Calculated properties

Q: What does r2SCAN give for Ag1 Ga2 Rh4 Zn1 in P4/mmm?
A: The reflectance at 450 nm is 51 %, the reflectance at 550 nm is 53 %, the reflectance at 633 nm is 53 % and the reflectance at 650 nm is 53 %.

Q: What does r2SCAN give for Hf3 Ni2 Zn3 in P6̄2m?
A: The reflectance at 450 nm is 52 %, the reflectance at 550 nm is 54 %, the reflectance at 633 nm is 58 % and the reflectance at 650 nm is 58 %.

Q: What does r2SCAN give for Ag4 La2 Mg1 Zn3 in P4̄m2?
A: The reflectance at 450 nm is 51 %, the reflectance at 550 nm is 65 %, the reflectance at 633 nm is 69 % and the reflectance at 650 nm is 67 %.

Q: What does r2SCAN give for Pd4 Sn1 Y3 in Pm?
A: The reflectance at 450 nm is 43 %, the reflectance at 550 nm is 50 %, the reflectance at 633 nm is 55 % and the reflectance at 650 nm is 55 %.

Q: What does r2SCAN give for Ag9 Mg2 Sn1 in P4/mmm?
A: The reflectance at 450 nm is 61 %, the reflectance at 550 nm is 74 %, the reflectance at 633 nm is 82 % and the reflectance at 650 nm is 84 %.

Task: estimate the r2SCAN result for Ir2 Sn1 Y6 in Immm.
Answer: reflectance at 450 nm 47 %, reflectance at 550 nm 51 %, reflectance at 633 nm 52 % and reflectance at 650 nm 52 %

Task: estimate the r2SCAN result for Ag1 Ca2 Zn6 in Fm3̄m.
Answer: reflectance at 450 nm 74 %, reflectance at 550 nm 81 %, reflectance at 633 nm 83 % and reflectance at 650 nm 83 %

Task: estimate the r2SCAN result for Ga3 Hf3 Sb3 Ti7 in P6̄2m.
Answer: reflectance at 450 nm 43 %, reflectance at 550 nm 53 %, reflectance at 633 nm 55 % and reflectance at 650 nm 55 %